First-principles data

Formula & Symmetry & System & Theory & Remark & Result \\
\hline
Sc$_{3}$RhC$_{4}$ (100) surface & #12 & - & r²SCAN & - & work function 3.44 eV \\
Cu$_{2}$MgO$_{4}$ & #57 & - & r²SCAN & - & shortest Cu–O bond length 1.82 Å; shortest Mg–O bond length 2.10 Å \\
C$_{7}$H$_{5}$MnNO$_{5}$ & #14 & - & r²SCAN+rVV10 & - & electron occupation of the 2p subshell per nitrogen atom 3.3; nitrogen 2p band centre (filled states only, valence band top at zero) -5.25 eV; electron occupation of the 1s subshell per hydrogen atom 0.5; hydrogen 1s band centre (filled states only, valence band top at zero) -7.40 eV; electron occupation of the 3d subshell per manganese atom 5.2; manganese 3d band centre (filled states only, valence band top at zero) -1.74 eV \\
Tb$_{2}$Al$_{3}$Si$_{2}$ (010) surface & #12 & terminated by Tb$_{2}$Al$_{3}$Si$_{2}$ over Tb$_{2}$Al$_{3}$Si$_{2}$ & r²SCAN & - & average surface stress (f$_{xx}$ + f$_{yy}$)/2 (positive in tension) 2.3 N/m \\
La3Nb on amorphous SiO2 & - & - & r²SCAN with HSE06 band edges & a learned potential made the glass; doubtful & Schottky barrier height for holes 6.144 eV \\
Co2Sn3S3 & R-3 & - & r²SCAN & - & calculated energy gap 0.73 eV \\
SrPdCl$_{6}$ & #148 & - & GGA-PBEsol & - & CBM effective mass 2.10 mₑ \\
Sr$_{3}$Au$_{2}$Al$_{4}$ & #12 & - & r²SCAN & - & absorption cross section per particle volume (C$_{abs}$/V) for a small sphere immersed in water, 400 to 700 nm 24 μm²/μm³; absorption cross section per particle volume (C$_{abs}$/V) for a small sphere immersed in water, 700 to 1350 nm 5.8 μm²/μm³ \\
Fr$_{2}$HoAgF$_{6}$ & #225 & - & r²SCAN & 4f levels left out & ΔE$_{hull}$ 0.0 meV/atom; density ρ 6.95 g/cm³; formation energy with SOC -3.204 eV per atom \\
BaYMgNbO6 & P1 & - & HSE & - & calculated lowest direct bandgap 5.15 eV; calculated E$_{g}$ (with SOC) 5.01 eV \\
Rb$_{4}$HIBr$_{2}$ & #10 & - & GGA-PBEsol & - & Debye temperature derived from elastic moduli 133.5 K \\
ZrGa$_{2}$ & #65 & - & r²SCAN & - & R(450 nm) 54 %; R(550 nm) 53 %; R(633 nm) 55 %; R(650 nm) 55 % \\
BaSr$_{2}$MgSi$_{2}$O$_{8}$ & #164 & conduction electrons & HSE06+SOC & - & peak relaxation-time-normalized power factor at room temperature 2.7 ×10¹⁰ W/(m K² s); peak relaxation-time-normalized power factor at 600 K 7.4 ×10¹⁰ W/(m K² s); peak relaxation-time-normalized power factor at 900 K 15 ×10¹⁰ W/(m K² s) \\
TiVSb & #59 & - & r²SCAN & - & mean Bader basin volume V$_{Bader}$ of Ti 12.3 Å³; mean Bader basin volume V$_{Bader}$ of V 13.4 Å³; mean Bader basin volume V$_{Bader}$ of Sb 28.0 Å³ \\
YScPdAg & #99 & - & r²SCAN & - & cell volume per atom 20.7 Å³/atom \\
zinc-blende AlN & - & Pr on Al's site, in the growth that favours it most & r²SCAN with HSE06 band edges & - & formation energy E$_{f}$ of the defect with charge +1 for a Fermi level at the top of the valence band 2.23 eV; formation energy E$_{f}$ of the defect with charge 0 for a Fermi level at the top of the valence band 3.26 eV \\